Simulation summary

crystal; space group; functional; result
CaRu2As2; I4/mmm, No. 139; HSE06+SOC; "Seebeck coefficient at zero doping and T = 300 K -1 μV/K; Seebeck coefficient at zero doping and T = 600 K -2 μV/K; Seebeck coefficient at zero doping and T = 900 K -2 μV/K"
ScMg3Ag; C2/m, No. 12; r2SCAN; "reflectivity at 450 nm 59 %; reflectivity at 550 nm 61 %; reflectivity at 633 nm 62 %; reflectivity at 650 nm 62 %"